1. skippenite (Bi2Se2Te): r2SCAN+D3(BJ) unit-cell volume (hexagonal axes) 462.5 Å³, number of formula units Z 3